DFT results

[DFT (PBEsol)] SrMgAl4 [P6/mmm]: elastic Debye temperature θD = 356.6 K
[r2SCAN meta-GGA] MgNiGe [Pnma], (001) surface, ending in Mg over Ge: change in distance of the outermost Mg atoms from the slab midplane on relaxation = -0.18 Å
[r2SCAN meta-GGA] Sr2IrPdAl4 [Amm2] (remark: metallic, and in good metals electrons carry most of the heat): ratio of bulk modulus to shear modulus = 1.66, longitudinal speed of sound = 4.50 km/s, shear sound velocity = 2.60 km/s, average elastic wave velocity vm = 2.89 km/s, ΘD = 305 K, minimum phonon thermal conductivity = 0.68 W/(m K)
[r2SCAN meta-GGA] Ba2PbTiO6 [P4mm]: V/N = 14.4 Å3/atom
[r2SCAN+U] Ba2CuWO6 [C2]: Cu-projected spin moment magnitude from a calculation with spin-orbit coupling = 0.68 μ_B
[r2SCAN meta-GGA] RbBeCmF6 [P21/m]: per-atom electron population of the occupied Rb(4p) states = 5.9, normalized first moment of the occupied Rb 4p projected density of states about the VBM = -8.55 eV, per-atom curium 6d orbital population (occupied states) = 0.9, centre of the filled Cm 6d band with respect to the valence band maximum = -4.10 eV, per-atom curium 5f orbital population (occupied states) = 7.1, centre of the filled Cm 5f band with respect to the valence band maximum = -0.19 eV
[r2SCAN+rVV10] α-SrBr2(110) on top of rhombohedral CdCN2(01-12): interface separation energy = 0.47 J/m^2, shortest interatomic distance across the interface = 2.55 Å, interface dipole barrier = -0.64 eV
[DFT-LDA] Y4InS3 [I4/mmm]: ΔHf = -1.82 eV atom⁻¹